Calculated properties

When tetragonal Rh3YZr2 (P4/mmm, tetragonal) is calculated with r²SCAN, the G-modulus is 33.8 GPa, the modulus of elasticity is 93.7 GPa, the Poisson's coefficient ν is 0.39, the theoretical density is 8.64 g cm⁻³, the bulk modulus B is 137 GPa and the universal anisotropy index (5G_V/GR + KV/KR − 6) is 0.43. When V5W4Ru (P4/mmm) is calculated with r²SCAN, the G-modulus is 88.6 GPa, the modulus of elasticity is 239 GPa, the Poisson's coefficient ν is 0.35, the theoretical density is 12.7 g cm⁻³, the bulk modulus B is 264 GPa and the universal anisotropy index (5G_V/GR + KV/KR − 6) is 0.49.